Calculated properties

Calculations on Pb3SbBr3 in P21/m, #11 with r2SCAN+rVV10 yield a ΔE_hull of 29 meV per atom, an atomisation energy per atom of 3.04 eV atom⁻¹, a volumetric mass density of 6.68 g/cm^3 and a formation energy E_f calculated with spin–orbit coupling (SOC) of -0.593 eV atom⁻¹.
With DFT (r2SCAN), we obtain for Tl3Y(BO3)2 in P-3m1 a ΔE_hull of 43 meV per atom, an atomisation energy per atom of 5.53 eV atom⁻¹, a volumetric mass density of 7.14 g/cm^3 and a formation energy E_f calculated with spin–orbit coupling (SOC) of -2.171 eV atom⁻¹.
Calculations on Pb5Bi17O23(PO4)5 in Cm with DFT (r2SCAN) yield a ΔE_hull of 11 meV per atom, an atomisation energy per atom of 4.39 eV atom⁻¹, a volumetric mass density of 8.22 g/cm^3 and a formation energy E_f calculated with spin–orbit coupling (SOC) of -1.517 eV atom⁻¹.
Calculations on CsYMnS3 in Cmcm, #63 with r2SCAN+rVV10 yield a ΔE_hull of 0.0 meV per atom, an atomisation energy per atom of 4.81 eV atom⁻¹ and a volumetric mass density of 3.79 g/cm^3.
With r2SCAN+U, we obtain for Na3TiV3O8 in C2/m, #12 a ΔE_hull of 6 meV per atom and a volumetric mass density of 3.94 g/cm^3.
With DFT (r2SCAN), we obtain for Cs2Rb3TlF6 in C2/m, #12 a ΔE_hull of 20 meV per atom, an atomisation energy per atom of 3.60 eV atom⁻¹, a volumetric mass density of 4.89 g/cm^3 and a formation energy E_f calculated with spin–orbit coupling (SOC) of -2.669 eV atom⁻¹.
Calculations on Mg6ZnCoO8 in P4/mmm, #123 with r2SCAN+U yield a ΔE_hull of 14 meV per atom and a volumetric mass density of 4.39 g/cm^3.
Calculations on Rb5SbO4Cl2 in Amm2, #38 with r2SCAN+rVV10 yield a ΔE_hull of 48 meV per atom, an atomisation energy per atom of 3.62 eV atom⁻¹, a volumetric mass density of 3.69 g/cm^3 and a formation energy E_f calculated with spin–orbit coupling (SOC) of -1.871 eV atom⁻¹.
With DFT (r2SCAN), we obtain for Ca2YSbO6 in Pc, #7 a ΔE_hull of 13 meV per atom, an atomisation energy per atom of 5.72 eV atom⁻¹, a volumetric mass density of 4.93 g/cm^3 and a formation energy E_f calculated with spin–orbit coupling (SOC) of -2.928 eV atom⁻¹.
With DFT (r2SCAN), we obtain for KHTeOF4 in P21, #4 a ΔE_hull of 0.0 meV per atom, an atomisation energy per atom of 3.66 eV atom⁻¹, a volumetric mass density of 3.50 g/cm^3 and a formation energy E_f calculated with spin–orbit coupling (SOC) of -2.176 eV atom⁻¹.
With r2SCAN+U+rVV10, we obtain for NaFe2Br8 in P-1, #2 a ΔE_hull of 90 meV per atom and a volumetric mass density of 3.68 g/cm^3.
Calculations on Ca3InN3 in P63/m, #176 with DFT (r2SCAN) yield a ΔE_hull of 76 meV per atom, an atomisation energy per atom of 4.02 eV atom⁻¹ and a volumetric mass density of 3.82 g/cm^3.
Calculations on Na7Ga2P5 in P21/m with DFT (r2SCAN) yield a ΔE_hull of 0.0 meV per atom, an atomisation energy per atom of 2.69 eV atom⁻¹ and a volumetric mass density of 2.67 g/cm^3.
With r2SCAN+rVV10, we obtain for C16H18Se2 in P-1 a ΔE_hull of 114 meV per atom, an atomisation energy per atom of 4.79 eV atom⁻¹ and a volumetric mass density of 1.76 g/cm^3.
When Bi2Se3 (R-3m) is measured, the cohesive energy is 2.62 eV per atom (heats of formation) and the formation enthalpy is -33.45 kcal/mol, or -0.2901 eV/atom (298 K, thermochemical measurement). When Bi2Se3 (tetradymite, R-3m) is measured, the density is 7.51 g/cm³. With r2SCAN+rVV10, we obtain for Bi2Se3 in C2/m a ΔE_hull of 61 meV per atom, an atomisation energy per atom of 3.02 eV atom⁻¹, a volumetric mass density of 7.56 g/cm^3 and a formation energy E_f calculated with spin–orbit coupling (SOC) of -0.287 eV atom⁻¹.
Calculations on Na3Cu(CO3)(PO4) in P21/m with r2SCAN+U yield a ΔE_hull of 0.0 meV per atom and a volumetric mass density of 3.21 g/cm^3.
With r2SCAN+rVV10, we obtain for Ce3IBr7 in P3m1, #156 a ΔE_hull of 104 meV per atom, an atomisation energy per atom of 4.24 eV atom⁻¹, a volumetric mass density of 4.19 g/cm^3 and a formation energy E_f calculated with spin–orbit coupling (SOC) of -1.975 eV atom⁻¹.
With r2SCAN+rVV10, we obtain for P3N3Cl3F3 in Cmc21, #36 a ΔE_hull of 24 meV per atom, an atomisation energy per atom of 3.98 eV atom⁻¹ and a volumetric mass density of 2.31 g/cm^3.
Calculations on SrAg2F8 in I422, #97 with DFT (r2SCAN) yield a ΔE_hull of 0.0 meV per atom, an atomisation energy per atom of 3.37 eV atom⁻¹ and a volumetric mass density of 4.31 g/cm^3.
With r2SCAN+U+rVV10, we obtain for MnGaICl4 in C2/m a ΔE_hull of 68 meV per atom, a volumetric mass density of 3.08 g/cm^3 and a formation energy E_f calculated with spin–orbit coupling (SOC) of -1.231 eV atom⁻¹.
Calculations on Cs2TcBr5Cl in I4mm, #107 with r2SCAN+rVV10 yield a ΔE_hull of 2 meV per atom, an atomisation energy per atom of 3.32 eV atom⁻¹ and a volumetric mass density of 4.50 g/cm^3.
Calculations on K2NaIrF6 in I4/m with DFT (r2SCAN) yield a ΔE_hull of 0.0 meV per atom, an atomisation energy per atom of 4.05 eV atom⁻¹, a volumetric mass density of 4.62 g/cm^3 and a formation energy E_f calculated with spin–orbit coupling (SOC) of -2.548 eV atom⁻¹.
With DFT (r2SCAN), we obtain for InMo2O7F in P2/c, #13 a ΔE_hull of 0.0 meV per atom, an atomisation energy per atom of 5.28 eV atom⁻¹ and a volumetric mass density of 4.88 g/cm^3.
Calculations on Zr6SnO2F22 in P63mc with DFT (r2SCAN) yield a ΔE_hull of 0.0 meV per atom, an atomisation energy per atom of 5.88 eV atom⁻¹, a volumetric mass density of 5.03 g/cm^3 and a formation energy E_f calculated with spin–orbit coupling (SOC) of -3.863 eV atom⁻¹.
With r2SCAN+U, we obtain for RbAgPuBr6 in P-31c, #163 a ΔE_hull of 25 meV per atom and a volumetric mass density of 4.35 g/cm^3.
Calculations on Na2Mn(AsO4)(CO3) in P21/m, #11 with r2SCAN+U yield a ΔE_hull of 0.0 meV per atom and a volumetric mass density of 3.13 g/cm^3.
With DFT (r2SCAN), we obtain for KNaSi2O5 in P21/c, #14 a ΔE_hull of 0.0 meV per atom, an atomisation energy per atom of 5.57 eV atom⁻¹ and a volumetric mass density of 2.70 g/cm^3.
Calculations on TlHg2PuBr8 in P-1, #2 with r2SCAN+rVV10 yield a ΔE_hull of 72 meV per atom, an atomisation energy per atom of 2.63 eV atom⁻¹, a volumetric mass density of 6.06 g/cm^3 and a formation energy E_f calculated with spin–orbit coupling (SOC) of -0.990 eV atom⁻¹.
With DFT (r2SCAN), we obtain for Yb2HfH8 in Imm2, #44 a ΔE_hull of 0.0 meV per atom, an atomisation energy per atom of 3.24 eV atom⁻¹, a volumetric mass density of 9.11 g/cm^3 and a formation energy E_f calculated with spin–orbit coupling (SOC) of -0.593 eV atom⁻¹.
With r2SCAN+rVV10, we obtain for Ba4OI6 in P63mc, #186 a ΔE_hull of 0.0 meV per atom, an atomisation energy per atom of 4.17 eV atom⁻¹, a volumetric mass density of 5.10 g/cm^3 and a formation energy E_f calculated with spin–orbit coupling (SOC) of -2.294 eV atom⁻¹.
Experimentally, Tl4Sn5S12 (P-1) has a density of 5.57 g/cm³ (triclinic, calculated from X-ray cell). Calculations on Tl4Sn5S12 in P-1, #2 with r2SCAN+rVV10 yield a ΔE_hull of 15 meV per atom, an atomisation energy per atom of 3.54 eV atom⁻¹, a volumetric mass density of 5.57 g/cm^3 and a formation energy E_f calculated with spin–orbit coupling (SOC) of -0.472 eV atom⁻¹.
With DFT (r2SCAN), we obtain for YAg2ScO4 in P-3m1, #164 a ΔE_hull of 41 meV per atom, an atomisation energy per atom of 5.61 eV atom⁻¹ and a volumetric mass density of 5.67 g/cm^3.